Experimental results

Cs2TeCl6 (cubic, Fm-3m, Z = 4, X-ray diffraction) by measurement -> cell volume V 1140 Å³, or 31.67 Å³ per atom
Hf (beta, bcc (A2), Im-3m, 2 atoms per cell, 2073 K, contains 2.9 at.% Zr) by measurement -> cell volume V 47.24 Å³, or 23.62 Å³ per atom